Computed values

GaNi2Ca2 (space group C2/c)
functional: r²SCAN
energy of formation: -0.34 eV/atom

Bi3SrBa4O12 (space group C2/m)
functional: r²SCAN
field gradient Vzz (Sr): -4.27 ×10²¹ V/m²
field gradient's asymmetry (Sr): 0.84
quadrupole coupling size (Sr): 31.5 MHz
highest NQR line (Sr): 4.93 MHz

Cs2PtBr2Cl2 (space group Pmm2)
functional: r2SCAN+rVV10 shifted to the HSE06 gap
onset of direct absorption at 1 per μm: 4.68 eV
calculated onset above band gap: 1.39 eV
onset of direct absorption at 10 per μm: 5.18 eV
direct absorption at 589 nm: 0.00 per μm
efficiency of an ideal solar cell 0.5 μm thick by direct absorption: 0.1 %

CrSbF4 (space group Pmn21)
functional: r2SCAN+U
Curie Weiss temperature: -117 K

GaSb/AlSb0.75As0.25 heterojunction, coherently strained to (001)-oriented GaSb
functional: HSE06 with spin–orbit coupling
hole barrier from the first layer into the second: 0.542 eV
calculated first layer's gap: 0.589 eV
calculated second layer's gap: 1.380 eV

RaLiB3S6 (space group Cc)
functional: r²SCAN
mean Bader charge (Li): 0.90 e
mean Bader charge (Ra): 1.59 e
mean Bader charge (B): 1.78 e
mean Bader charge (S): -1.30 e

rock-salt MgO(100) with a hexagonal AuSn(10-11) overlayer
functional: r2SCAN+rVV10
shortest distance across: 2.43 Å

NpFrSe3 (space group Pm-3m)
functional: HSE06
calculated gap of one spin: 3.00 eV

SnLi2Te3 (space group Cm), chemically ordered, Cm
functional: GGA-PBEsol
volume: 30.7 Å³/atom

GaInAs2 (space group I-42d)
functional: r2SCAN+rVV10
highest phonon frequency: 275 cm-1
highest longitudinal phonon frequency at gamma: 275 cm-1
mean phonon frequency: 164 cm-1
Debye temperature of the mean phonon frequency: 315 K
widest phonon gap: 6 cm-1
zero point energy: 30.5 meV/atom
measured: Ga0.5In0.5As (alloy, F-43m): zone-centre LO phonon = 33.8 meV (film, 300 K, GaAs-like mode, infrared reflection)

CdZn3O4 (space group P3m1)
functional: HSE06
energy of formation: -1.37 eV/atom

RuZrP2 (space group Pbcn)
functional: r2SCAN+rVV10
volume: 16.0 Å³/atom

MgCaSe2 (space group Cmcm)
functional: PET-OMAD-S+D3(BJ) (machine-learned potential)
remark: without LO-TO splitting
top optical phonon: 320 cm-1

Pt8Rh2Fe (space group C2/m)
functional: r²SCAN
states at the Fermi level per eV per atom of its element (Fe 3d): 0.43
states at the Fermi level per eV per atom of its element (Rh 4d): 1.51
states at the Fermi level per eV per atom of its element (Pt 5d): 0.89

Al5Pt (space group I4/mcm)
functional: PET-MAD-S 1.6 (machine-learned potential)
volume: 16.5 Å³/atom

In3CuSc4 (space group P4/mmm)
functional: r²SCAN
log moment slope with log volume: 0.32
hydrostatic bulk modulus: 76.0 GPa

Al4CuCo3 (space group P4/mmm), +2.4% [100] uniaxial strain
functional: LDA (VWN)
density of states within about 0.2 eV of the Fermi level: 0.442 states/eV per atom

Zn4Ni3 (space group P63/m)
functional: r²SCAN
field gradient Vzz (Ni): 0.61 ×10²¹ V/m²
field gradient's asymmetry (Ni): 0.46
quadrupole coupling size (Ni): 2.39 MHz
highest NQR line (Ni): 1.24 MHz

Al4SbAs3 (space group P-43m), Mg_{Al} center
functional: DD-RSH-CAM
remark: further charges may be stable
transition level above valence band (0/-1): 0.12 eV
transition level below conduction band (0/-1): 1.35 eV

RuCoFe2P2 (space group Pmc21)
functional: r²SCAN
volume: 11.3 Å³/atom

YEr2TbN4 (space group P2/m)
functional: r²SCAN
distance to the next valence band: 0.00 eV

Cs3YP2O8 (space group P21), H_{i} center, in the growth regime where the defect forms most readily
functional: r2SCAN with HSE06 band edges
formation energy with Fermi level at valence band top (charge +1): -2.05 eV
formation energy with Fermi level at valence band top (charge 0): 3.00 eV
formation energy with Fermi level at valence band top (charge -1): 6.40 eV

NiNb4P (space group P4/mcc)
functional: r²SCAN
remark: without LO-TO splitting
top optical phonon: 377 cm-1

Ca2IrInC (space group P4/mmm)
functional: r²SCAN
states at the Fermi level per eV per atom of its element (Ca 3d): 0.17
states at the Fermi level per eV per atom of its element (Ir 5d): 0.22
states at the Fermi level per eV per atom of its element (In 5s): 0.027
states at the Fermi level per eV per atom of its element (In 5p): 0.37
states at the Fermi level per eV per atom of its element (C 2p): 0.13